Computed values

r2SCAN+rVV10 run on Ba3TaS5 (space group P6_3/mcm, #193) (remark: the magnetic order is undecided) finished: total spin moment = 0.00 μB/formula unit
r2SCAN run on Ti4NbAl (space group P3m1, #156) finished: total spin moment = 0.01 μB/formula unit
r2SCAN run on PtGaO4 (space group I41md) finished: total spin moment = 1.00 μB/formula unit
vdW-DF3-opt2 run on LiBaScSe3 (space group C2/m, #12) finished: total spin moment = 0.00 μB/formula unit
HSE06 run on In2AsP (space group Pmn21) finished: total spin moment = 0.00 μB/formula unit
PBE run on FePd (space group R-3m, #166) finished: total spin moment = 3.20 μB/formula unit
r2SCANh run on Rb6Si10O23 (space group Amm2, #38) finished: total spin moment = 0.00 μB/formula unit
optB86b-vdW run on CuCd2GaO4 (space group I-42m, #121) finished: total spin moment = 0.14 μB/formula unit